Simulation summary

Task: estimate the PET-OMat-S (machine-learned potential) result for Li2Pt7Pd7 (Cm).
Answer: unit cell volume 480.1 Å³, number of formula units Z 2 and volume per atom 15.00 Å³

Q: What does DFT-r2SCAN give for Pt10As3Te17 (Cm)?
A: The unit cell volume is 1497 Å³, the number of formula units Z is 2 and the volume per atom is 24.95 Å³.

Task: estimate the r²SCAN+rVV10 result for K<sub>3</sub>Fe<sub>3</sub>Cl<sub>13</sub> (P2, #3).
Answer: unit cell volume (19 atoms) 526.5 Å³ and volume per atom 27.71 Å³

Q: What does DFT-r2SCAN give for Cs<sub>2</sub>KRbTe<sub>2</sub>Se<sub>4</sub> (Cm, #8)?
A: The unit cell volume (20 atoms) is 749.0 Å³.

Q: What does DFT-PBEsol give for Ti<sub>6</sub>CrNi<sub>5</sub> (Cmmm, #65)?
A: The unit cell volume (24 atoms) is 314.5 Å³.

Q: What does DFT-HSE06 give for CuTi<sub>4</sub>Al<sub>5</sub> (P4/mmm, #123)?
A: The unit cell volume (Z = 1) is 154.7 Å³.

Task: estimate the DFT-PBE result for KNpTe<sub>2</sub> (R-3m, #166).
Answer: unit cell volume (hexagonal axes, 12 atoms) 449.8 Å³

Task: estimate the DFT-r2SCAN result for half-Heusler TaIrSn.
Answer: unit cell volume (12 atoms) 237.6 Å³

Task: estimate the rVV10 result for rock-salt RbCl (Fm-3m).
Answer: unit cell volume (Z = 4) 281.0 Å³

Q: What does SOGGA11 give for YSc3Ru6Ni2 (R3m)?
A: The unit cell volume (hexagonal axes) is 588.2 Å³ and the number of atoms in the cell is 36.

Task: estimate the DFT-r2SCAN result for potassium uranate (I4/mmm, #139).
Answer: unit cell volume 248.6 Å³ and number of formula units Z 2

Q: What does DFT-PBEsol give for Ta<sub>2</sub>Se (P4/nmm, #129)?
A: The unit cell volume (6 atoms) is 111.2 Å³ and the volume per atom is 18.53 Å³.

Q: What does DFT-PBEsol give for MoRuCoAl<sub>9</sub> (R3, #146)?
A: The unit cell volume (hexagonal axes, Z = 3) is 518.0 Å³.

Task: estimate the MACE-MPA-0 (machine-learned potential) result for LaCu<sub>2</sub>InO<sub>4</sub> (P-3m1, #164).
Answer: unit cell volume (Z = 1) 132.5 Å³

Q: What does r²SCAN+D3(BJ) give for LiBGeSe4 (I-4)?
A: The unit cell volume (14 atoms) is 309.1 Å³ and the volume per atom is 22.08 Å³.

Task: estimate the HSEsol result for willemite-type zinc germanate.
Answer: unit cell volume (hexagonal axes) 1642 Å³ and number of formula units Z 18